Computed values

According to GFN1-xTB (tight binding), wurtzite AlAs (P63mc) has a conventional cell volume of 86.76 Å³ and a number of formula units Z of 2. At the r2SCANh level, Mg14HgFeSi8O32 (P-1, no. 2) shows a volume of the unit cell of 588.0 Å³ and a number of atoms in the cell of 56. At the MACE-MPA-0 (machine-learned potential) level, spinel ZnGa2O4 shows a unit cell volume of 605.6 Å³ and a number of atoms in the cell of 56. At the r2SCAN+rVV10 level, Ba3GeTe5 (Pnma, no. 62) shows a conventional cell volume of 1352 Å³, a number of formula units Z of 4 and a volume per atom of 37.56 Å³. At the r²SCAN level, Cu5Zn (Amm2) shows a unit cell volume (Z = 2) of 141.0 Å³. According to r²SCAN, Sr4ZnIn (P4/mmm, no. 123) has a volume of the conventional unit cell of 235.1 Å³ and a number of atoms in the cell of 6. According to DFT-LDA, AgBiOCl2 (Cmcm, no. 63) has a unit cell volume of 394.0 Å³ and a number of atoms in the cell of 20. At the MACE-MPA-0 (machine-learned potential) level, Ga4NPAs2 (R3m) shows a cell volume V (hexagonal axes, 24 atoms) of 479.8 Å³ and a volume per atom of 19.99 Å³. At the PET-MAD-S 1.6 (machine-learned potential) level, Sr2HfTiO6 (I4/m, no. 87) shows a conventional cell volume (20 atoms) of 255.4 Å³. At the GGA-PBEsol level, TiVO4 (Cmmm, no. 65) shows a unit cell volume of 120.5 Å³ and a number of atoms in the cell of 12. At the DFT-LDA level, 4H-Ag (P63/mmc) shows a unit-cell volume of 64.28 Å³ and a number of atoms in the cell of 4. According to r²SCAN, Cs2TlSrBr5 (I4/mcm, no. 140) has a unit cell volume of 1484 Å³ and a number of formula units Z of 4.